Simulation summary

Pb3CdO4 (P6_3/m)
functional: r2SCAN
total spin moment per formula unit: 0.00 μB

Hf3Be2C4 (C2/c)
functional: r2SCAN
total spin moment: 0.00 μB per formula unit

TiVO4 (Cmmm)
functional: PBEsol
total spin moment per formula unit: 1.00 μB

KAgV2O6 (C2)
functional: r²SCAN+U
magnetic moment: 0.00 μB per formula unit